Computed values

Compound & Symmetry & System & Method & Result \\
\hline
magnesium molybdate (MgMoO$_4$) & C2/c & electrons & r2SCAN + SOC & highest power factor over relaxation time (300 K) 6.7 ×10¹⁰ W/(m K² s); highest power factor over relaxation time (600 K) 15 ×10¹⁰ W/(m K² s); highest power factor over relaxation time (900 K) 19 ×10¹⁰ W/(m K² s) \\
orthorhombic inverse perovskite Ca$_3$GeO & Pnma & electrons & HSE06 + SOC & highest power factor over relaxation time (600 K) 13 ×10¹⁰ W/(m K² s); highest power factor over relaxation time (900 K) 22 ×10¹⁰ W/(m K² s) \\
silicon pyrophosphate (SiP$_2$O$_7$) & P2$_1$/c & electrons & r2SCAN + SOC & highest power factor over relaxation time (300 K) 3.0 ×10¹⁰ W/(m K² s); highest power factor over relaxation time (600 K) 8.2 ×10¹⁰ W/(m K² s); highest power factor over relaxation time (900 K) 15 ×10¹⁰ W/(m K² s) \\
β-cobalt oxyhydroxide & - & holes & HSE06 + SOC & highest power factor over relaxation time (300 K) 26 ×10¹⁰ W/(m K² s); highest power factor over relaxation time (600 K) 48 ×10¹⁰ W/(m K² s); highest power factor over relaxation time (900 K) 67 ×10¹⁰ W/(m K² s) \\